{"compound": "Ga–Ge(111) interface", "method": "r2SCAN with HSE06 band edges", "electron barrier [eV]": 0.702, "hole barrier [eV]": -0.0490}
{"compound": "tetragonal VZrCN", "space_group": "#109", "method": "optB88-vdW", "density of states within about 0.2 eV of the Fermi level [states/eV per atom]": 0.610}